[PBEsol+DMFT] Ti2NbO6 (space group P-31m): Sommerfeld parameter γ = 22.023 mJ/(mol K²)
[PBEsol+DMFT] Co2RhSc3 (space group P4/mmm): Sommerfeld parameter γ = 10.230 mJ/(mol K²)